At the r2SCAN+rVV10 level, 1T-Lu$_{2}$CCl$_{2}$ shows a unit cell volume of 100.4 Å³, a number of formula units Z of 1 and a volume per atom of 20.08 Å³.
According to DFT-r2SCAN, Sc$_{5}$SiSe$_{5}$ (space group #8) has a volume of the conventional unit cell of 486.2 Å³ and a number of atoms in the cell of 22.
At the PET-OMAD-S (machine-learned potential) level, La$_{2}$ScZrP$_{4}$ (space group #10) shows a cell volume (Z = 1) of 175.3 Å³.
According to CHGNet 0.3.0 (machine-learned potential), TiGe (space group #216) has a volume of the unit cell of 207.6 Å³ and a number of atoms in the cell of 8.
According to DFT (LDA), CSi$_{3}$ (space group #115) has a unit cell volume (4 atoms) of 57.37 Å³.
At the r2SCAN+rVV10 level, CoSb$_{3}$Se$_{3}$S$_{5}$ (space group #8) (remark: doubtful: the cells may differ in a second way, such as a distortion that only some of them made, so their differences needn't come from the stated change) shows a volume of the conventional unit cell (24 atoms) of 552.8 Å³ and a volume per atom of 23.03 Å³.
At the HSE12s level, Ta$_{5}$Ru (space group #12) shows a volume of the conventional unit cell (Z = 2) of 205.2 Å³ and a volume per atom of 17.10 Å³.
At the r2SCAN+U+rVV10 level, Ni(UO$_{2}$)$_{2}$(PO$_{4}$)$_{2}$·12H$_{2}$O (space group #2) shows a cell volume (Z = 1) of 514.1 Å³.
At the PET-MAD-S 1.6 (machine-learned potential) level, HfZrO4 (space group P-4m2) shows a cell volume V of 67.24 Å³ and a number of atoms in the cell of 6.
At the DFT-HSE06 level, LaLuCu$_{2}$O$_{2}$Se$_{2}$ (space group #99) shows a unit cell volume (8 atoms) of 137.2 Å³.
At the DFT (LDA) level, cubic CaVO$_{3}$ shows a unit cell volume of 51.75 Å³ and a number of atoms in the cell of 5.
According to DFT-r2SCAN, LaIr (space group #63) has a unit-cell volume of 191.9 Å³ and a number of atoms in the cell of 8.
According to DFT-PBE, L12 Co$_{3}$Pd has a cell volume (4 atoms) of 48.83 Å³.
According to PET-MAD-S 1.6 (machine-learned potential), SrMgAgSn$_{2}$ (space group #22) has a unit cell volume (Z = 4) of 532.1 Å³.
According to DFT-HSE06, Ag$_{3}$B$_{5}$O$_{9}$ (space group #19) has a unit cell volume of 718.8 Å³ and a number of formula units Z of 4.
According to DFT-PBEsol, NbNiAl$_{2}$ (space group #119) has a unit cell volume of 115.2 Å³ and a number of formula units Z of 2.